Simulation summary

[r2SCAN + SOC] WAl5 (P6322) (remark: The undoped crystal's own electrons and holes change the coefficient by 10 μV/K or more up to 10²¹ per cm³ at 300 K, up to 10²¹ at 600 K and up to 10²¹ at 900 K, and the second set's often at heavier doping and lower temperature too. Those values, of which some even have their sign reversed, hang on the overlap, and on giving electrons and holes the same relaxation time. HSE06 gives these bands no gap): intrinsic carrier concentration at 300 K = 2.9e+21 cm^-3, intrinsic carrier concentration at 600 K = 3e+21 cm^-3, intrinsic carrier concentration at 900 K = 3e+21 cm^-3
[r²SCAN] Ca3Cu6Si2 (Im-3m) (remark: metallic, and in good metals electrons carry most of the heat): K/μ = 1.76, longitudinal sound velocity = 5.30 km/s, sound velocity v_T (shear mode) = 3.01 km/s, average acoustic velocity = 3.35 km/s, Θ_D = 391 K, κ_L,min = 0.97 W/mK